Simulation summary

C54 titanium disilicide in Fddd, #70 | optPBE-vdW | cell volume: 346.5 Å³ | number of atoms in the cell: 24
Cd3SSe2 in Imm2, #44 | DFT (r2SCAN) | volume of the unit cell: 331.7 Å³ | number of formula units Z: 2
Ni6SnSr2 in C2/m, #12 | BLYP | unit cell volume: 320.0 Å³ | number of formula units Z: 2 | volume per atom: 17.78 Å³
Ca2LaInSe3S in Pm | r2SCAN0 | cell volume (8 atoms): 222.1 Å³ | volume per atom: 27.76 Å³
Hf2PtNi in Amm2 | SevenNet-0 (machine-learned potential) | cell volume (Z = 2): 141.0 Å³
Al2Mg2Sr in Cm, #8 | DFT-PBEsol | unit cell volume (Z = 4): 508.5 Å³
F2FeSn2Te2 in P-4m2, #115 | DFT (r2SCAN) | unit cell volume (7 atoms): 159.5 Å³
Mg2SnO4 (magnesium orthostannate) in P-3m1, #164 | DFT (r2SCAN) | volume of the unit cell (Z = 2): 168.1 Å³